Nb3Te4S2 (C2/m, monoclinic) | r2SCAN+rVV10 | E_above_hull 58 meV atom⁻¹ | energy of cohesion 4.81 eV/atom | DOS at the Fermi level 0.30 per eV per atom | unenhanced Sommerfeld coefficient γ 6.39 mJ/(mol K²) | ρ 6.35 g/cm3 | SOC-corrected formation energy -0.760 eV/atom
Pd3SeS5 (R3, rhombohedral) | PBEsol+DMFT | Sommerfeld constant 7.911 mJ/(mol K²)